[HSE06] Ag2CrSe2F (space group Pmmn), spins alternating (010) planes: magnetization M = 0.00 μB per atom
[r2SCAN] Fe2Co3Ni4 (space group C2/m): formation energy from the elements = -0.05 eV/atom
[r2SCAN+SOC] La3Zn2Ga (space group P4/mmm), +1.5% biaxial strain in the (100) plane: average DOS within approximately ±0.2 eV of the Fermi level = 1.026 states/eV per atom, strain energy = 2.317 meV per atom, half-trace of the in-plane stress tensor (compression negative) = 0.986 GPa
[HSE06+SOC] junction between Al0.75Ga0.25As0.5Sb0.5 and Al0.375Ga0.625As0.125Sb0.875 grown on InP(001): conduction band offset of Al0.375Ga0.625As0.125Sb0.875 with respect to Al0.75Ga0.25As0.5Sb0.5 = -0.0195 eV, valence band offset of Al0.75Ga0.25As0.5Sb0.5 with respect to Al0.375Ga0.625As0.125Sb0.875 = -0.556 eV, calculated band gap E_g of Al0.75Ga0.25As0.5Sb0.5 = 1.56 eV, calculated band gap E_g of Al0.375Ga0.625As0.125Sb0.875 = 0.982 eV
[r2SCAN] NiSnGe (space group Pnma): imaginary part of the interband dielectric function at 3 eV = 13, imaginary part of the interband dielectric function at 5 eV = 7.4
[r2SCAN+rVV10] P-6m2 GaSe(0001) on C2/m AlNbO4(20-1): interfacial work of separation = 0.18 J m⁻², smallest cross-interface atomic separation = 2.99 Å, interfacial dipole shift = -0.19 eV
[r2SCAN+rVV10] Pb2ZnO2Br2 (space group C2/m): energy above hull (E_hull) = 17 meV per atom, E_coh per atom = 3.68 eV/atom, ρ_calc = 7.51 g/cm3, SOC-corrected formation energy = -1.239 eV/atom
[r2SCAN] YZrAs2 (space group P4/mmm): real relative permittivity (n² − k²) at 633 nm = 5.3, imaginary dielectric function ε_2(633 nm) = 8.3
[r2SCAN] CaRhSb2 (space group P4/nmm): DOS at the Fermi level (SOC included) = 0.58 per eV per atom
[r2SCAN] Ca2NbPt3Si4 (space group P-4m2): compression modulus = 132 GPa
[r2SCAN+rVV10] KTlAgBr5 (space group C2/c): calculated SOC-corrected minimum direct gap = 0.83 eV
[r2SCAN] Sr3Pt2Ge4 (space group C2/m): D(E_F) = 0.31 per eV per atom
[GLLB-SC] ordered Hf0.75Zr0.25S2 (space group R-3m), +2.4% [1-100] uniaxial strain: hole eff. mass (directional harmonic avg.) = 0.443 mₑ
[HSE06+SOC] BTe (space group R-3m): intrinsic conductivity normalised by the relaxation time τ at 900 K = 9.1e-05 ×10¹⁸ per Ω m s
[r2SCAN+rVV10] ZnSiSb2 (space group I-42d), neutral Sb vacancy, Sb-rich (remark: ends as Zn on Sb's site beside a vacancy of Zn): defect formation energy (no ionic relaxation) = 3.34 eV
[r2SCAN+U+rVV10] Rb3CrCl6 (space group R-3c): rms displacement of Rb along c at 298 K = 0.177 Å, Rb RMS displacement ⊥ c at 298 K = 0.153 Å, rms displacement of Cr along c at 298 K = 0.134 Å, Cr RMS displacement ⊥ c at 298 K = 0.115 Å, rms displacement of Cl along c at 298 K = 0.163 Å, Cl RMS displacement ⊥ c at 298 K = 0.145 Å